r2SCAN+rVV10 gives Bi$_2$SrO$_4$ (No. 12) a percentage change in lattice constant a for a volume change of 1% of 0.36, a Δb/b (%) per 1% ΔV/V of 0.07 and a relative change in cell parameter c (%) for a relative volume change of 1% of 0.60.
rVV10 predicts that AlInTe$_2$ (No. 8) has a theoretical minimum direct band gap of 0.369 eV.
PBEsol predicts that MoV$_2$Nb$_2$Ta (No. 65) has a B$_0$ of 202 GPa.
r2SCAN gives SnCoCeH$_2$ (No. 194) a V$_{zz}$(H) of 0.75 ×10²¹ V/m², a (V$_{xx}$ − V$_{yy}$)/V$_{zz}$ at the H site of 0.01, a magnitude of C$_Q$(H) of 0.052 MHz and a highest nuclear quadrupole resonance frequency of hydrogen of 0.039 MHz.
r2SCAN predicts that Y$_5$CaP$_2$S$_4$ (No. 164) has a plasma energy (minimum over polarisation directions) of 2.34 eV, a ratio of the second-largest to the largest principal plasma energy of 1, an integrated solar absorptance A$_{sol}$ of an optically flat surface of 45 %, a visible light transmission (VLT) at 10 nm film thickness of 89 %, a plasmonic quality factor −ε$_1$/ε$_2$ at 633 nm of 0.03 and a spectral reflectance at 633 nm of 18 %.
r2SCAN with HSE06 band edges gives a magnesium-for-aluminum substitution (Mg$_{\mathrm{Al}}$) in gahnite (Al$_2$ZnO$_4$) (remark: further charges may be stable) a 300 K emission peak width (FWHM) for capture of a CBM electron by the 0 charge state of 0.64 eV.
r2SCAN gives SnMgNd (No. 139) an imaginary dielectric function ε$_2$ (interband only) at 0.5 eV of 28, an imaginary dielectric function ε$_2$ (interband only) at 0.75 eV of 25, an imaginary dielectric function ε$_2$ (interband only) at 1 eV of 22, an imaginary dielectric function ε$_2$ (interband only) at 1.25 eV of 19, an imaginary dielectric function ε$_2$ (interband only) at 1.5 eV of 15 and an imaginary dielectric function ε$_2$ (interband only) at 2 eV of 15.
r2SCAN predicts that AgCu$_3$ (No. 12) (remark: metallic, and in good metals electrons carry most of the heat) has a ratio of bulk modulus to shear modulus of 3.48, a longitudinal acoustic velocity of 4.53 km/s, a shear-wave speed c$_s$ of 2.06 km/s, an average elastic wave velocity v$_m$ of 2.33 km/s, a Debye temperature of 295 K and a minimum lattice thermal conductivity of 0.87 W m-1 K-1.
r2SCAN gives BiAlCo$_2$Nb$_2$ (No. 122) (300 K) a lattice thermal conductivity κ$_L$ of 12 W m-1 K-1, an isotopically pure lattice thermal conductivity of 12 W m-1 K-1, a κ$_{lat}$ (grain size 100 nm) of 6.4 W m-1 K-1, a lattice contribution to the thermal diffusivity of 5.3 mm²/s, a C$_V$ of 2.21 MJ/(m³ K) and a heat-capacity-weighted anharmonic phonon linewidth as a percentage of frequency of 0.59.
Boltzmann equation in PET-MAD, on a structure that the potential relaxed and DFT didn't gives MoMg$_3$N$_4$ (No. 215) (temperature: 300) an average phonon thermal conductivity at 300 K from Boltzmann transport with an ML potential of 51.68 W m-1 K-1, a κ$_L$ along the highest-κ$_L$ direction (BTE, MLIP, 300 K) of 51.68 W m-1 K-1, a lowest principal lattice thermal conductivity (LTC) at 300 K from a phonon BTE calculation with a machine learning potential (MLP) of 51.68 W m-1 K-1, a MLIP-based Boltzmann-transport lattice thermal conductivity anisotropy (highest/lowest direction) at 300 K of 1.00, a MLIP-BTE average κ$_{lat}$ at 300 K with no isotope scattering of 57.20 W m-1 K-1 and a mean relative phonon linewidth at 300 K (BTE, machine-learning potential) of 0.44 %.
r2SCAN predicts that GaPdIrZr (No. 119) has a free-carrier plasma frequency of 1.79 eV, a root-mean-square Fermi velocity of 3.32 ×10⁵ m/s, a ρ$_{0λ}$ product of 56.8 ×10⁻¹⁶ Ω m², a smallest intraband plasma frequency of 1.62 eV, a maximum plasma energy ħω_p of 2.09 eV and a best-axis ρλ of 38.6 ×10⁻¹⁶ Ω m².
r2SCAN gives Au$_2$Ca$_8$N$_3$ (No. 12) a D(E$_F$) of 0.29 per eV per atom.
r2SCAN+rVV10 shifted to the HSE06 gap gives KH$_2$SI (No. 51) a refractive index n$_a$ at 589 nm of 1.64, a refractive index n$_b$ at 589 nm of 1.72 and a n (E ∥ c, λ = 589 nm) of 1.75.
r2SCAN predicts that SnFeSc$_2$Si (No. 12) has an atomic volume of 18.6 A^3/atom.
r2SCAN gives Nb3Ru (Pm-3n) (-0.5% uniaxial strain along [111]) a N(E) within ~0.2 eV of E$_F$ of 0.667 states/eV per atom, an energy difference ΔE with respect to the unstrained lattice of 0.213 meV/atom and a stress along the uniaxial loading direction (positive for tension) of -0.805 GPa.
r2SCAN+U+rVV10 predicts that TlSrFe2Br8 (P1) has a mean Bader basin volume V$_{Bader}$ of Tl of 34.5 Å^3, a mean Bader basin volume V$_{Bader}$ of Sr of 19.9 Å^3, a mean Bader basin volume V$_{Bader}$ of Fe of 13.4 Å^3 and a mean Bader basin volume V$_{Bader}$ of Br of 39.3 Å^3.
r2SCAN gives AlCoFeNb (No. 216) a partial DOS of Nb 4d states at E$_F$ per eV and Nb atom of 0.27, a partial DOS of Fe 3d states at E$_F$ per eV and Fe atom of 0.32, a partial DOS of Co 3d states at E$_F$ per eV and Co atom of 0.32 and a partial DOS of Al 3p states at E$_F$ per eV and Al atom of 0.15.
r2SCAN predicts that ScNb2Mn9 (C2/m) has a B$_0$ of 80 GPa.
r2SCAN predicts that SrFe2Al9 (P6/mmm) has an avg. spin mag. moment per Fe (own + induced) of 0.94 μB.
r2SCAN gives ScZrNiIr (F-43m) a size of the spin moment per nickel atom with spin-orbit interaction included of 0.47 μB.
r2SCAN+rVV10 gives C$_6$H$_{15}$N$_3$OP$_2$ (No. 147) a magnitude of C$_Q$(N) of 5.61 MHz and a highest nuclear quadrupole resonance frequency of nitrogen of 4.66 MHz.
r2SCAN gives GaPd$_3$Sc$_2$ (No. 164) a shear modulus of elasticity of 17.2 GPa, an E-modulus of 49.4 GPa, a Poisson's ratio ν of 0.44, a density ρ of 7.99 g/cm³, a hydrostatic bulk modulus of 132 GPa and an elastic anisotropy (universal index) of 7.0.
r2SCAN+SOC predicts that Ca2ZnN2 (I4/mmm) (remark: The undoped crystal's own electrons and holes change the coefficient by 10 μV/K or more up to 10¹⁹ per cm³ at 900 K, and the second set's often at heavier doping and lower temperature too. Those values hang on the gap, and on giving electrons and holes the same relaxation time. r2SCAN usually makes a gap too narrow. HSE06 gives these bands a gap of 1.63 eV) has a thermopower S (undoped, a direction, 600 K) of -10 uV/K, a thermopower S (undoped, a direction, 900 K) of -4 uV/K, an intrinsic Seebeck coefficient along the c axis at 600 K of 862 uV/K and an intrinsic Seebeck coefficient along the c axis at 900 K of 392 uV/K.
r2SCAN predicts that BaCuSe$_2$O$_6$ (No. 15) has an average Ba Bader charge of 1.70 e, an average Cu Bader charge of 1.18 e, an average Se Bader charge of 2.03 e and an average O Bader charge of -1.16 e.
r2SCAN+D3(BJ)-ATM predicts that InKO$_2$ (No. 194) has a wavenumber of the lowest-lying optical phonon at the Brillouin zone centre (negative if imaginary) of 55.47 cm⁻¹, an average ε$_∞$ of 3.591, an isotropically averaged refractive index n(λ → ∞) of 1.895 and a linear birefringence (e-ray index minus o-ray index) of -0.161.
HSE06 predicts that a zinc vacancy (V$_{\mathrm{Zn}}$) in orthorhombic ZnSiN$_2$ (remark: further charges may be stable) has a ZPL of the conduction-band-to-defect transition (initial charge state -1) of 3.26 eV, an E$_{rel}$ (e⁻ capture at q = -1) of 0.81 eV, an average phonon energy for electron capture in charge state -1 of 83 meV, a Huang–Rhys factor S (lower bound, electron capture, q = -1) of 9.7, a classical electron capture barrier ΔE$_b$ (initial charge -1) of 1.85 eV and a peak emission energy E$_{em}$ for electron capture at charge -1 (if radiative) of 2.45 eV.
r2SCAN predicts that Pt$_2$Ta (No. 63) has a v$_F$ (rms) of 5.74 10⁵ m/s, a plasma energy along the a direction of 3.89 eV, a plasma frequency along the b axis of 4.42 eV and a c-axis plasma frequency of 4.66 eV.
r2SCAN predicts that PaGeO4F (C2/m) has a theoretical band gap E$_g$ of 3.41 eV.
PET-MAD-S 1.6 (machine-learned potential) gives Zn$_4$PbS$_4$Te (No. 160) a wavenumber of the lowest-lying optical phonon at the Brillouin zone centre (negative if imaginary) of 13.05 cm⁻¹.
HSE06 gives O in place of As at the interface of NiAl(001) on GaAs(001) (1.56×10¹⁴ per cm²) (remark: a coarse k-mesh; an idealized interface; the same calculation in r2SCAN failed its lab check on Si and Ge) a Δφ$_{Bn}$, doped minus clean interface of 0.07 eV.
r2SCAN gives Ga$_9$Co$_3$Tm$_2$ (No. 63) an average Tm Bader charge of 1.52 e, an average Co Bader charge of -0.57 e and an average Ga Bader charge of -0.15 e.
r2SCAN predicts that TiSi$_4$C$_5$ (No. 82) (+3.6% biaxial strain parallel to (001), zero out-of-plane strain) has a wavenumber of the lowest-lying optical phonon at the Brillouin zone centre (negative if imaginary) of 289.8 cm⁻¹, an average ε$_∞$ of 9.003, an isotropically averaged refractive index n(λ → ∞) of 3.001 and a linear birefringence (e-ray index minus o-ray index) of -0.036.